DFT results

According to r2SCAN, nordenskiöldine (CaSn(BO3)2) (T/K = 300) has a force from third-order IFCs as % of that from second-order IFCs at classical thermal displacements of 13, a percent of heat-carrying phonon scattering due to four-phonon processes of 4 and a Wigner coherence term as a percentage of total κL of 2. At the r2SCAN+rVV10 level, cubic HgCd7Te8 (F-43m) (T/K = 300) shows a force from third-order IFCs as % of that from second-order IFCs at classical thermal displacements of 26 and a percent of heat-carrying phonon scattering due to four-phonon processes of 32. At the r2SCAN level, tetragonal Mn3Ni2 (P4/mmm) (T/K = 600) shows a force from third-order IFCs as % of that from second-order IFCs at classical thermal displacements of 21, a percent of heat-carrying phonon scattering due to four-phonon processes of 15 and a Wigner coherence term as a percentage of total κL of 8. According to r2SCAN, monoclinic terbium orthoniobate (TbNbO4) (C2/c) (T/K = 300) has a force from third-order IFCs as % of that from second-order IFCs at classical thermal displacements of 14, a percent of heat-carrying phonon scattering due to four-phonon processes of 7 and a Wigner coherence term as a percentage of total κL of 8. According to r2SCAN+U, tetragonal MgInVO4 (P4122) (T/K = 600) has a force from third-order IFCs as % of that from second-order IFCs at classical thermal displacements of 24, a percent of heat-carrying phonon scattering due to four-phonon processes of 5 and a Wigner coherence term as a percentage of total κL of 10. According to r2SCAN+rVV10, Sr4SnS5 (I4) (at 300 K) has a force from third-order IFCs as % of that from second-order IFCs at classical thermal displacements of 20, a percent of heat-carrying phonon scattering due to four-phonon processes of 19 and a Wigner coherence term as a percentage of total κL of 10. According to r2SCAN, orthorhombic CdGeAsP (I212121) (T/K = 300) has a force from third-order IFCs as % of that from second-order IFCs at classical thermal displacements of 18, a percent of heat-carrying phonon scattering due to four-phonon processes of 12 and a Wigner coherence term as a percentage of total κL of 1. At the r2SCAN level, ScIn(PO4)2 (I-4m2) (at 600 K) shows a force from third-order IFCs as % of that from second-order IFCs at classical thermal displacements of 18, a percent of heat-carrying phonon scattering due to four-phonon processes of 11 and a Wigner coherence term as a percentage of total κL of 13. According to r2SCAN+U, Co2Pt2O7 (Fd-3m) (at 300 K) has a force from third-order IFCs as % of that from second-order IFCs at classical thermal displacements of 12, a percent of heat-carrying phonon scattering due to four-phonon processes of 8 and a Wigner coherence term as a percentage of total κL of 8. At the r2SCAN+U level, orthorhombic Ba4FeTi2O10 (Cmce) (T/K = 600) shows a force from third-order IFCs as % of that from second-order IFCs at classical thermal displacements of 21, a percent of heat-carrying phonon scattering due to four-phonon processes of 19 and a Wigner coherence term as a percentage of total κL of 48. At the r2SCAN+rVV10 level, SrCaCdP2 (Cmc21) (at 300 K) shows a force from third-order IFCs as % of that from second-order IFCs at classical thermal displacements of 18, a percent of heat-carrying phonon scattering due to four-phonon processes of 8 and a Wigner coherence term as a percentage of total κL of 5. According to r2SCAN+U, monoclinic Sr2FeTaO6 (P21/c) (T/K = 600) has a force from third-order IFCs as % of that from second-order IFCs at classical thermal displacements of 20, a percent of heat-carrying phonon scattering due to four-phonon processes of 23 and a Wigner coherence term as a percentage of total κL of 42.